When beta-O₃TeTl₂ is calculated with r2SCAN+rVV10, the C44 is 17.4 GPa, the C55 is 11.3 GPa, the C66 is 22.7 GPa, the C15 is 0.6 GPa, the C25 is 2.7 GPa and the C35 is 3.0 GPa. When alpha-Hg₂MoO₄ is calculated with HSE06, the calculated band gap Eg is 2.47 eV. We ran r2SCAN on Au₄GaSr₂Zn₃ (space group P4̄m2) and found that its reflectance (λ = 450 nm) is 70 %, its reflectance (λ = 550 nm) is 71 %, its reflectance (λ = 633 nm) is 70 % and its reflectance (λ = 650 nm) is 70 %. When SeSi (space group Cmc2₁) is calculated with r2SCAN + SOC (remark: The undoped crystal's own electrons and holes change the coefficient by 10 μV/K or more up to 10¹⁸ per cm³ at 600 K and up to 10¹⁹ at 900 K, and the second set's often at heavier doping and lower temperature too. Those values, of which some even have their sign reversed, hang on the gap, and on giving electrons and holes the same relaxation time. r2SCAN usually makes a gap too narrow. HSE06 gives these bands a gap of 1.01 eV), the intrinsic σ/τ at 300 K is 1.5e-05 ×10¹⁸ per Ω m s, the intrinsic σ/τ at 600 K is 0.016 ×10¹⁸ per Ω m s and the intrinsic σ/τ at 900 K is 0.22 ×10¹⁸ per Ω m s. We ran r2SCAN+rVV10 with HSE06 band edges on hexagonal InGaO₃(0001) on top of orthorhombic Sr₂PdO₃(101) and found that its valence band lineup (film measured from the substrate) is -2.05 eV and its conduction band lineup (film measured from the substrate) is -0.782 eV. When Al₄Au₃Ca₂Ga (space group P4̄m2) is calculated with r2SCAN, the density of states at the Fermi energy is 0.41 per eV per atom. When Rh₄TiZr₃(110) surface (space group P4/mmm) (11.0 Å film) is calculated with r2SCAN+SOC, the near-Fermi-level density of states (DOS, window half-width ≈ 0.2 eV) is 0.813 states/eV per atom. We ran r2SCAN on C₅In₄Nb₂(0001) surface (space group R3̄m) and found that its γ_surf is 0.32 J/m².